Calculated properties

Within DFT (PBEsol), Ta6MnFeIr8 (Immm) is found to have a volume of the conventional unit cell of 477.8 Å³ and a number of formula units Z of 2.